compound	symmetry	case	theory	ΔE vs. the undeformed cell [meV atom⁻¹]
YNiSb	F-43m	+1.6% biaxial strain parallel to (001)	PBEsol	6.718